First-principles data

orthorhombic TbFeSi in Pnma, #62 was studied in r2SCAN, where its maximum spin polarization of the current over all directions equals 0.00 %, its max. AM spin splitting equals 0.00 eV, its mean altermagnetic spin-splitting energy ⟨ΔE⟩ equals 0.000 eV and its altermagnetic (AM) stabilisation energy ΔE = min(E_non-AM) − min(E_AM) equals -8.7 meV per magnetic atom.